| Formula | Space group | Method | Remark | κ_e (Wiedemann–Franz, 300 K) [W/mK] | Bulk modulus divided by modulus of rigidity | Longitudinal elastic wave velocity (v_l) [km s⁻¹] | Transverse elastic wave velocity v_t [km s⁻¹] | Mean sound speed [km s⁻¹] | Characteristic Debye temperature Θ [K] | Minimal lattice thermal conductivity (k_min) [W/mK] |
|---|---|---|---|---|---|---|---|---|---|---|
| LaMg₈Zn₄ | No. 139 | r2SCAN | metallic, and in good metals electrons carry most of the heat | 51 | 1.29 | 5.29 | 3.27 | 3.61 | 393 | 0.88 |